Calculated properties

r²SCAN predicts that LaScGe₃ (#194) has an electric field gradient V_zz at La of 3.76 ×10²¹ V/m², an electric field gradient asymmetry η at the lanthanum nucleus of 0.00, a La quadrupolar coupling constant C_Q (absolute value) of 18.7 MHz, a highest zero-field quadrupole resonance frequency of the La nuclei of 4.01 MHz, an electric field gradient V_zz at Sc of 0.36 ×10²¹ V/m² and an electric field gradient asymmetry η at the scandium nucleus of 0.00.